Simulation summary

Task: estimate the r²SCAN result for YNiGe2 in Cmcm.
Answer: Bader partial charge averaged over Y sites 1.71 e, Bader partial charge averaged over Ni sites -0.59 e and Bader partial charge averaged over Ge sites -0.56 e

Q: What does r²SCAN give for LaCuPF in P4/nmm?
A: The unscreened plasma frequency is 0.64 eV, the rms Fermi velocity ⟨v_F²⟩^(1/2) is 2.33 ×10⁵ m/s, the resistivity–mean free path product (ρλ) is 316 ×10⁻¹⁶ Ω m², the plasma frequency along the direction where it is lowest is 0.30 eV, the ωp,max is 0.75 eV and the ρ0λ along the best axis is 233 ×10⁻¹⁶ Ω m².

Task: estimate the PET-OMAD-S (machine-learned potential) result for W3MoSi8 in P4/mmm.
Answer: bulk modulus 211 GPa

Q: What does r2SCAN+rVV10 give for Tl3USn2S6 in C2/m?
A: The energy offset ΔE to the next same-spin valence band is 0.00 eV.